First-principles data

Formula, Space group, Case, Functional, "Sommerfeld coefficient γ (r2SCAN, SOC-corrected where applicable) [mJ/(mol K²)]"
CaC6, P63/mmc, spin-orbit: if heavy, r2SCAN with the coupling to phonons, 6.20